PbMn16Ge (space group C2/m) | PBEsol | formation energy 0.08 eV/atom
Ti2HgC (space group R-3m) | r2SCAN | formation energy -0.72 eV/atom
MoGd2O6 (space group I-42m) | r2SCAN | formation energy -3.07 eV/atom
MnGe2Te2F2 (space group P-4m2) | r2SCAN | formation energy -0.84 eV/atom
CrNdS3 (space group Pnma) | r2SCAN | formation energy -1.73 eV/atom
Zr3As2 (space group Pnma) | HSE06 (remark: doubtful: it includes the strain energy of another functional's geometry) | formation energy -1.24 eV/atom
NH4AgWS4 (space group I-4) | r2SCAN+rVV10 | formation energy -0.44 eV/atom
GaRuMo6 (space group Pm-3) | r2SCAN | formation energy -0.03 eV/atom
ZnAu2Hf (space group Fm-3m) | r2SCAN | formation energy -0.46 eV/atom
Zn4LaCa3 (space group P4/mmm) | r2SCAN | formation energy -0.27 eV/atom
C12H9Br2IN2Zn (space group P-1) | r2SCAN+rVV10 | formation energy -0.08 eV/atom
NiBa4P2 (space group I-42d) | r2SCAN | formation energy -0.78 eV/atom
ReW3Se7Te (space group Pm) | r2SCAN+D3(BJ) | formation energy -0.42 eV/atom
ordered KCuSe0.5Te0.5 (space group P-6m2) | HSE06 | formation energy -0.78 eV/atom
YCl3 (space group C2/m) | vdW-DF-cx | formation energy -2.47 eV/atom; vs experiment: formation enthalpy -1000 kJ/mol (single crystal, 298 K)
TiPoO4 (space group P2_1) | r2SCANh | formation energy -2.12 eV/atom
Ca2(CN2)F2 (space group P-3m1) | r2SCAN | formation energy -2.39 eV/atom
Al4Au3RhLa2 (space group P-4m2) | r2SCAN | formation energy -0.84 eV/atom
CoRu7 (space group P-6m2) | r2SCAN | formation energy 0.08 eV/atom
ordered KNa0.5Rb0.5AgBi (space group Pm) | r2SCAN+D3(BJ)-ATM | formation energy -0.38 eV/atom
ordered In0.125Al0.875As0.625P0.375 (space group R3m) | LDA (remark: doubtful: it includes the strain energy of another functional's geometry) | formation energy -0.48 eV/atom
Pb7SSe5Te (space group R3m) | LDA (remark: doubtful: it includes the strain energy of another functional's geometry) | formation energy -0.49 eV/atom
Cu(CO3)(OH) (space group P6_3/m) | r2SCAN+rVV10 | formation energy -1.00 eV/atom
Al3FeSc3Ge2 (space group P-62m) | r2SCAN | formation energy -0.69 eV/atom
ordered CsCuSe0.5S0.5 (space group Amm2) | r2SCAN+rVV10 | formation energy -0.86 eV/atom
Cu3FeCmTi3O12 (space group R-3) | r2SCAN+U | formation energy -2.41 eV/atom
VC (space group P6_3/mmc), optimized from the NiAs prototype | PBEsol | formation energy -0.25 eV/atom; vs experiment: VC (Fm-3m): formation enthalpy -100.83 kJ/mol, or -0.52254 eV/atom (298 K)
VWTa2 (space group P4/mmm) | PBEsol | formation energy -0.03 eV/atom
Mg2Pd2CuZn5 (space group P4/mbm) | r2SCAN | formation energy -0.28 eV/atom
ZrMo6S8 (space group P1) | r2SCAN | formation energy -0.97 eV/atom
CdAsP (space group Pna2_1) | r2SCAN | formation energy -0.15 eV/atom
Mo5Ge3 (space group P6_3/mcm) | revTPSS | formation energy -0.12 eV/atom